Computed values

formula & method & electron barrier from the first layer into the second [eV] & hole barrier from the first layer into the second [eV] & calculated first layer's gap [eV] & calculated second layer's gap [eV] \\
\hline
SiGe (Ge content 50%)/Ge heterostructure, pseudomorphic on Si$_{0.875}$Sn$_{0.125}$(110) & HSE06+SOC & 0.092 & -0.481 & 0.991 & 0.602 \\